Computed values

## ordered Ca0.5Sr0.5I0.5Cl1.5 (R3m, No. 160)
revTPSS results
remark: doubtful: it relaxed to a cell whose proportions differ from the given one's by over 8%
cell volume (hexagonal axes): 607.0 Å³
number of atoms in the cell: 18

## Hf3Zr3CoSb2 (P-62m, No. 189)
r2SCAN results
cell volume: 187.4 Å³
number of formula units Z: 1

## PbHfO2S (P4/mmm, No. 123)
RPBE results
cell volume (5 atoms): 90.92 Å³

## Mn4Ge2CN (P-3m1, No. 164)
r2SCAN results
cell volume: 96.64 Å³
number of formula units Z: 1
volume per atom: 12.08 Å³

## RuRhGaSn (F-43m)
r2SCAN results
cell volume (Z = 4): 241.9 Å³

## RbBiTe2 (R-3m, No. 166)
LDA results
cell volume (hexagonal axes): 434.7 Å³
number of atoms in the cell: 12

## In2SnBi2 (C2/m)
r2SCAN+rVV10 results
cell volume (20 atoms): 592.2 Å³

## TiMoCo3Ga3 (P-4m2, No. 115)
PET-OMat-S (machine-learned potential) results
cell volume: 105.8 Å³
number of formula units Z: 1

## Li2Pd5AlI4 (I4/mmm, No. 139)
r2SCAN+rVV10 results
cell volume (Z = 2): 549.8 Å³

## W19MoSi4 (P4/mmm, No. 123)
r2SCAN results
cell volume: 366.5 Å³
number of formula units Z: 1
volume per atom: 15.27 Å³

## KO (potassium peroxide) (P-6m2, No. 187)
HSE06 results
cell volume (4 atoms): 75.17 Å³
volume per atom: 18.79 Å³

## KTl2NpBr6 (P21/c)
r2SCAN+U results
cell volume: 747.6 Å³
number of formula units Z: 2

## ordered Mg0.375Hg0.125Zn0.5Te (P3m1, No. 156)
PBEsol results
cell volume (16 atoms): 492.3 Å³

## Re6SiGeC2 (P4/mmm)
PET-OMat-S (machine-learned potential) results
cell volume (10 atoms): 135.7 Å³
volume per atom: 13.57 Å³

## Pb2CuHgO4 (P4/mmm, No. 123)
r2SCAN results
cell volume (8 atoms): 131.8 Å³
volume per atom: 16.48 Å³

## Li7AsF4 (P4/mmm, No. 123)
r2SCAN results
cell volume: 126.4 Å³
number of formula units Z: 1